With GGA-PBEsol, we obtain for Cs₂UI₂Br₄ (I4/mmm, #139) a conventional cell volume of 720.3 Å³, a number of atoms in the cell of 18 and a volume per atom of 40.01 Å³.
With PET-MAD-S 1.6 (machine-learned potential), we obtain for PbCd₄S₃Se₂ (Imm2, #44) a unit cell volume (Z = 2) of 570.6 Å³.
Calculations on Ti₂SnO₆ (P3̄1m, #162) with WC yield a cell volume (Z = 1) of 98.01 Å³.
With r²SCAN, we obtain for Cm (P6₃/mmc, #194) a volume of the unit cell (4 atoms) of 125.5 Å³.
Calculations on TaGe (F4̄3m, #216) with r²SCAN yield a volume of the conventional unit cell of 197.2 Å³ and a number of formula units Z of 4.
Calculations on TlTe2 (C2/m) with WC yield a cell volume V (12 atoms) of 397.1 Å³ and a volume per atom of 33.09 Å³.
Calculations on LaCoCd₅ (P4/mmm, #123) with GGA-PBEsol yield a volume of the unit cell of 157.7 Å³, a number of atoms in the cell of 7 and a volume per atom of 22.53 Å³.
With r²SCAN, we obtain for CoP2 (Pnnm) a unit cell volume (6 atoms) of 77.82 Å³ and a volume per atom of 12.97 Å³.